Computed values

formula	symmetry	system	method	remark	result
sinoite (disilicon dinitride oxide)	-	oxygen divacancy	HSE06	v_O–v_O(+4) may not be converged	transition level above valence band (+4/+2) 0.40 eV; transition level below conduction band (+4/+2) 6.21 eV
LaTaN3	P21/c	-	DD-r2SCANH with spin-orbit coupling	-	excess of the least direct gap over the band gap by DD-r2SCANH 0.11 eV